First-principles data

CaC2O4 (calcium oxalate) in Pmna by r²SCAN → cell volume V 437.1 Å³, number of formula units Z 4, volume per atom 15.61 Å³
MgZnTe2 in P-4m2 by PBEsol → cell volume 122.5 Å³, number of formula units Z 1
Co5RuGe2Si in Amm2 by PET-OMat-S (machine-learned potential) → volume of the conventional unit cell 216.8 Å³, number of atoms in the cell 18
Ti2GeC MAX phase in P6_3/mmc by PBEsol → unit cell volume 104.0 Å³, number of formula units Z 2
Hf2Ni in I4/mcm by PBEsol → volume of the unit cell 207.2 Å³, number of atoms in the cell 12
K3TaTe4 in I-43m by PBE → unit cell volume 648.3 Å³, number of formula units Z 2
Gd8MnTa7O32 in C2 by r²SCAN → conventional cell volume 1200 Å³, number of formula units Z 2
KZnAs in P-6m2 by r²SCAN → cell volume V 79.11 Å³, number of formula units Z 1
RuRh2Al3 in P4/mmm by optPBE-vdW → volume of the unit cell (6 atoms) 81.53 Å³
MgCu2GeO4 in I-4 by HISS → unit-cell volume (Z = 2) 189.0 Å³
B2SbAs in Cm by r²SCAN → conventional cell volume 381.1 Å³, number of formula units Z 6
CuInTeS in I2_12_12_1 by HSE06+D3 → volume of the unit cell (16 atoms) 393.1 Å³, volume per atom 24.57 Å³